Calculated properties

With SOGGA, we obtain for LaZnGe (I-4m2) a volume of the conventional unit cell of 264.7 Å³, a number of atoms in the cell of 12 and a volume per atom of 22.06 Å³.

With MACE-MPA-0 (machine-learned potential), we obtain for Hf2Zr4TiVN4 (Imm2) a unit-cell volume of 356.7 Å³ and a number of formula units Z of 2.

Calculations on Ti7MnFe16Si8 (I4mm) with DFT (r2SCAN) yield a cell volume of 717.4 Å³ and a number of atoms in the cell of 64.

Calculations on CuZr (Cm) with PET-OMAD-S (machine-learned potential) yield a cell volume V (Z = 8) of 269.8 Å³ and a volume per atom of 16.86 Å³.

With DFT-PBEsol, we obtain for CdAs2 (I4_122) a conventional cell volume (Z = 4) of 296.0 Å³.

Calculations on MgYPd (P63/mmc) with MS1 yield a cell volume of 130.1 Å³ and a number of formula units Z of 2.

Calculations on MnFe (P-6m2) with MEAM (force field) yield a unit-cell volume of 24.08 Å³ and a number of atoms in the cell of 2.

With DFT-PBEsol, we obtain for TiTa2NbC4 (P-1) a cell volume V of 85.72 Å³ and a number of formula units Z of 1.

Calculations on K4Ac3PuS8 (R-3m) with r2SCAN+rVV10 yield a cell volume (hexagonal axes, Z = 3) of 1428 Å³.

With DFT (r2SCAN), we obtain for KTlO (Pnma) a unit cell volume (12 atoms) of 286.7 Å³ and a volume per atom of 23.89 Å³.

Calculations on Ba2Ti11O24 (P1) with DFT (r2SCAN) yield a volume of the conventional unit cell (Z = 1) of 449.9 Å³.

With PET-OMat-S (machine-learned potential), we obtain for CsMg2Cd2P3 (P4mm) a cell volume (8 atoms) of 209.5 Å³.

Calculations on V9GaGe2 (Pmmm) with DFT-PBE yield a volume of the unit cell of 326.2 Å³ and a number of atoms in the cell of 24.

With hybrid DFT (HSE06), we obtain for Ba17GaCr12S36 (P1) a unit-cell volume of 1566 Å³ and a number of atoms in the cell of 66.

Calculations on CaSnO3 (R3m) with CHGNet 0.3.0 (machine-learned potential) yield a volume of the unit cell (hexagonal axes, Z = 3) of 205.6 Å³.

With DFT-PBEsol, we obtain for SrCaAu2P2 (Imm2) a volume of the conventional unit cell of 513.4 Å³ and a number of formula units Z of 4.

Calculations on Sr3Y4O9 (R3) with hybrid DFT (HSE06) yield a volume of the conventional unit cell (hexagonal axes) of 769.7 Å³ and a number of atoms in the cell of 48.

Calculations on Ag4Pd2GaAl (P-6m2) with optB86b-vdW yield a cell volume of 137.4 Å³ and a number of atoms in the cell of 8.

With DFT-PBE, we obtain for Ag2FBr (R-3m) a volume of the conventional unit cell (hexagonal axes) of 233.8 Å³, a number of atoms in the cell of 12 and a volume per atom of 19.49 Å³.

With DFT (r2SCAN), we obtain for YSi2 (P6/mmm) a volume of the conventional unit cell of 57.30 Å³, a number of atoms in the cell of 3 and a volume per atom of 19.10 Å³.

Calculations on YNi2Ge2 (I4/mmm) with DFT-PBEsol yield a unit cell volume (10 atoms) of 156.2 Å³ and a volume per atom of 15.62 Å³.

With DFT (r2SCAN), we obtain for Mg32TeSe25S6 (P-6m2) a volume of the unit cell of 1292 Å³ and a number of atoms in the cell of 64.

With DFT-PBE, we obtain for SrCaFe2O6 (P4/mmm) a unit cell volume of 111.3 Å³ and a number of formula units Z of 1.

Calculations on BaSrZnSi (R3m) with DFT (r2SCAN) yield a conventional cell volume (hexagonal axes, 12 atoms) of 417.1 Å³.

Calculations on Al5Ga3As6Sb2 (Cm) with DFT-PBEsol yield a unit-cell volume of 778.4 Å³, a number of formula units Z of 2 and a volume per atom of 24.33 Å³.

With DFT-PBEsol, we obtain for Nb4CrCuB4 (P4/m) a cell volume V of 112.3 Å³ and a number of formula units Z of 1.

Calculations on LaPt2GeGa (Pmm2) with DFT-PBEsol yield a cell volume V of 190.5 Å³ and a number of formula units Z of 2.

Calculations on Zn3CoF8 (C2/m) with DFT-PBEsol yield a volume of the conventional unit cell of 276.9 Å³, a number of formula units Z of 2 and a volume per atom of 11.54 Å³.

With r2SCAN+rVV10, we obtain for AsPSe3 (C2/m) a volume of the conventional unit cell of 465.4 Å³ and a number of formula units Z of 4.

Calculations on NaSr6BiPo6Te2 (Fm-3m) with r2SCAN+rVV10 yield a unit-cell volume (Z = 4) of 2433 Å³ and a volume per atom of 38.01 Å³.

With r2SCAN+U, we obtain for FeO (I-4m2) a unit cell volume (4 atoms) of 47.92 Å³.

Calculations on ScB5P6 (Amm2) with GFN1-xTB (tight binding) yield a unit cell volume of 368.7 Å³ and a number of formula units Z of 2.